DFT results

| formula | symmetry | method | cell volume V (Z = 2) [Å³] |
|---|---|---|---|
| Ta2Pt3S8 | Pbam | r2SCAN+rVV10 | 515.3 |